According to r²SCAN, Mn4SnS8 in R-3m has a ΔE_hull of 66 meV/atom, a cohesive energy per atom of 3.82 eV per atom, a N(EF) of 0.45 per eV per atom, a Sommerfeld constant without mass enhancement of 13.8 mJ/(mol K²), a mass density of 3.69 g/cc and a SOC-corrected formation energy of -0.752 eV per atom.
According to r²SCAN, Sc4AuSiC2 in P-6m2 has a ΔE_hull of 72 meV/atom, a cohesive energy per atom of 5.60 eV per atom, a N(EF) of 0.51 per eV per atom, a Sommerfeld constant without mass enhancement of 9.60 mJ/(mol K²), a mass density of 5.39 g/cc and a SOC-corrected formation energy of -0.669 eV per atom.
At the r²SCAN level, CaGeP in P4/nmm shows a ΔE_hull of 73 meV/atom, a cohesive energy per atom of 3.90 eV per atom, a N(EF) of 0.25 per eV per atom, a Sommerfeld constant without mass enhancement of 1.77 mJ/(mol K²) and a mass density of 3.49 g/cc.
According to r2SCAN+rVV10, a-Se0.5Sb0.31As0.19 (remark: a learned potential made the glass) has a phonon entropy Sph (T = 300 K) of 5.29 k_B per atom and a zero-point energy of 23.1 meV/atom.
According to r2SCAN+U, Mg2FeO4 in Cmmm has a constant-volume heat capacity at 50 K of 5.6 J/(mol K), a constant-volume heat capacity at 100 K of 28.7 J/(mol K), a constant-volume heat capacity at 200 K of 87.5 J/(mol K), a constant-volume heat capacity at 298 K of 123.2 J/(mol K), a constant-volume heat capacity at 600 K of 158.9 J/(mol K) and a constant-volume heat capacity at 1000 K of 168.7 J/(mol K).
At the PBEsol+DMFT level, Pd7Pb in Fm-3m (at p = 8 GPa) shows a Sommerfeld coefficient γ of 17.400 mJ/(mol K²).
At the r²SCAN level, perovskite CaZrS3 shows a phonon entropy Sph(50 K) of 13.0 J/(mol K), a phonon entropy Sph(100 K) of 46.5 J/(mol K), a phonon entropy Sph(200 K) of 108.0 J/(mol K), a phonon entropy Sph(298 K) of 151.5 J/(mol K), a phonon entropy Sph(600 K) of 235.0 J/(mol K) and a phonon entropy Sph(1000 K) of 297.5 J/(mol K).
At the PBEsol+DMFT level, TiZrC in R-3m (remark: doubtful: differences from other cells or methods may come from unequal k-meshes, smearings or other settings) shows a Sommerfeld coefficient γ of 3.876 mJ/(mol K²).